titanium tantalum boride (TiTaB₄) [P6/mmm, hexagonal]
functional: PBE
net moment: 0.00 μB/formula unit

Ge₂C [P4₂/ncm, tetragonal]
functional: BEEF-vdW
net moment: 0.00 μB/formula unit

defect chalcopyrite zinc aluminum telluride
functional: HSE06
net moment: 0.00 μB/formula unit

terbium copper antimonide (TbCuSb₂) [P4/nmm, tetragonal]
functional: PBEsol+SOC
remark: other calculations of this phase find no net moment
net moment: 5.74 μB/formula unit

cesium plutonium chloride (Cs₂PuCl₅) [Pnma, orthorhombic]
functional: r2SCAN+U
net moment: 5.00 μB/formula unit

hexagonal Laves phase Os₂Sc
functional: r2SCAN
net moment: 0.00 μB/formula unit

MgGe₄S₂ [P2/m, monoclinic]
functional: HSE06+D3
net moment: 0.00 μB/formula unit

YTl₂SbS₄ [R3̄m, rhombohedral]
functional: r2SCAN
net moment: 0.00 μB/formula unit

calcium palladium nitride (Ca₃PdN) [Pnma, orthorhombic]
functional: r2SCAN
net moment: 0.00 μB/formula unit

vanadium oxide (V₃O₄) [I4₁/amd, tetragonal]
functional: r2SCAN+U
net moment: 0.00 μB/formula unit

intermetallic LiIrIn₂ [Fm3̄m, cubic]
functional: PBE
net moment: 0.00 μB/formula unit

Bi₂Si₃O₉ [P6₃/m, hexagonal]
functional: r2SCAN
net moment: 0.00 μB/formula unit